DFT results

Calculations on NaBr·H2O [Pmma] with r²SCAN+rVV10 shifted to the HSE06 gap yield a n∞ of 1.59, an optical dielectric constant of 2.53, a n(589 nm) of 1.61, an optical anisotropy Δn in the long-wavelength limit of 0.059, a Δn(589 nm) of 0.063 and a reciprocal dispersive power of 41.
Calculations on I4/mcm CuAl2(211) on Fm-3m LaP(100) with r²SCAN+rVV10 (remark: this method failed a lab check: work of separation) yield a work of separation of 1.51 J m-2.